Task: estimate the r2SCAN result for ThGaAl (P-6m2).
Answer: permittivity at 633 nm (ε1) -3.8 and permittivity at 633 nm (ε2) 24

Q: What does r²SCAN+U give for Ni₂SbO₃ (P-1)?
A: The energy above hull is 316 meV/atom, the density is 5.77 g/cm³ and the formation energy with spin-orbit coupling is -0.936 eV/atom.

Task: estimate the r2SCAN result for SrNiRhP₂ (I-4m2).
Answer: bulk modulus 82 GPa

As measured, PtSnS (orthorhombic) has a density of 10.06 g/cm³ (X-ray density).
Task: estimate the r2SCAN result for PtSnS (P2₁3).
Answer: energy above hull 0.0 meV/atom, cohesive energy 4.62 eV/atom, density 9.81 g/cm³ and formation energy with spin-orbit coupling -0.641 eV/atom

Q: What does r²SCAN+rVV10 give for C₁₈H₁₄F₄I₂N₄ (C2/m)?
A: The hole mass (along c) is 2.3 m_e and the hole mass (along b) is 5.0 m_e.

Q: What does r2SCAN give for UAl3C3 (P63/mmc)?
A: The states at Fermi level with spin-orbit coupling is 0.21 per eV per atom.

Task: estimate the r2SCAN result for KO₃ (I4/mcm).
Answer: highest phonon frequency 1084 cm-1, mean phonon frequency 312 cm-1, Debye temperature of the mean phonon frequency 599 K, widest phonon gap 404 cm-1, zero point energy 58.1 meV/atom and isochoric specific heat at 298 K 0.914 J/(g K)

Task: estimate the r²SCAN+U result for CsNiInF₆ (Imma).
Answer: largest altermagnetic splitting 0.15 eV, mean altermagnetic splitting 0.012 eV and lead of the best altermagnetic order over the best other 0.4 meV per magnetic atom

Q: What does r²SCAN+rVV10 give for YBiTe (I4/mmm)?
A: The states at the Fermi level is 0.11 per eV per atom.

Task: estimate the r²SCAN, with independent particles result for Cu₁₅Si₄ (I-43d).
Answer: film's extinction coefficient k at 248 nm 1.95 and film's refractive index n at 248 nm 1.59

Task: estimate the r2SCAN result for AgGa(SO₄)₂ (C2/m).
Answer: calculated band gap 3.5 eV

Q: What does r²SCAN+rVV10 give for GST124(0001) on boron(10-11)?
A: The shortest distance across is 2.29 Å.

Q: What does r²SCAN+U give for Cs₂NaTi₃F₁₂ (R-3m)?
A: The hole mass (in the ab plane) is 7.6 m_e.

Task: estimate the r2SCAN result for AgTaS3 (Cmcm).
Answer: formation energy -0.8 eV per atom

Q: What does r²SCAN with HSE06 band edges give for an Al substitutional on Si (Al_Si) in Cu₂SiSe₃ (Cc) (in the growth regime where the defect forms most readily)?
A: The formation energy with Fermi level at valence band top (charge 0) is 0.58 eV and the formation energy with Fermi level at valence band top (charge -1) is 0.63 eV.

Q: What does r²SCAN+rVV10 give for CsTlBr4 (P212121)?
A: The electron effective mass is 0.79 electron masses.

Q: What does r²SCAN+rVV10 give for Ba₂MnHfSe₅ (Cmc2₁) (300 K)?
A: The lattice thermal conductivity (a) is 2.0 W/(m K), the lattice thermal conductivity (b) is 0.71 W/(m K) and the lattice thermal conductivity (c) is 0.88 W/(m K).

Task: estimate the r²SCAN+U result for Ca2FeAl2HSi4BO16 (P-1).
Answer: electrons per atom (filled shells, Fe 3d) 6.2, band centre from the valence band top (filled shells, Fe 3d) -3.30 eV, electrons per atom (filled shells, Al 3p) 0.7, band centre from the valence band top (filled shells, Al 3p) -6.06 eV, electrons per atom (filled shells, H 1s) 0.3 and band centre from the valence band top (filled shells, H 1s) -7.79 eV

Task: estimate the r2SCAN result for a neutral vacancy on the Ni sublattice (v_Ni) in V₂NiRh₅ (I4/mmm) (at the Ni-rich extreme).
Answer: formation energy 2.3 eV

Task: estimate the r2SCAN result for Mg₂Pd₅Au₅ (C2/m).
Answer: elastic constant (C44) 68.0 GPa, elastic constant (C55) 63.6 GPa, elastic constant (C66) 62.8 GPa, elastic constant (C15) -1.8 GPa, elastic constant (C25) 0.6 GPa and elastic constant (C35) -2.8 GPa

Q: What does r2SCAN give for TlFe₂S₂(150) surface (Cmcm) (S-terminated, with TlFe₂ beneath)?
A: The work function is 4.0 eV.

Task: estimate the r²SCAN, under hydrostatic pressure result for MgZnSi2P4 (I-4).
Answer: bulk modulus under hydrostatic pressure 86 GPa

Q: What does r²SCAN+rVV10 give for BaAg₅(11-21) on beryllium sulfide (110) (remark: this method failed a lab check: work of separation)?
A: The work of separation is 0.57 J/m².

Q: What does r2SCAN give for Mg5TiPt6 (Immm)?
A: The electrons per atom (filled shells, Ti 3d) is 2.8, the band centre from the Fermi level (filled shells, Ti 3d) is -3.19 eV, the electrons per atom (filled shells, Pt 5d) is 9.3 and the band centre from the Fermi level (filled shells, Pt 5d) is -3.75 eV.